compound & space group & functional & remark & result \\
\hline
Bi$_2$S$_3$ & P2$_1$/m & r2SCAN+D4 & - & volume of the conventional unit cell (Z = 2) 283.4 Å³ \\
Nb$_2$SiAs & P6$_3$/mmc & r²SCAN & - & volume of the conventional unit cell 140.0 Å³; number of formula units Z 2 \\
CsSnI$_3$ & Pnma & GGA-PBE & it relaxed far from the starting structure & volume of the conventional unit cell 972.4 Å³; number of atoms in the cell 20; volume per atom 48.62 Å³ \\
WTe$_2$ & P6$_3$/mmc & r2SCAN+rVV10 & - & volume of the conventional unit cell 317.3 Å³; number of formula units Z 4 \\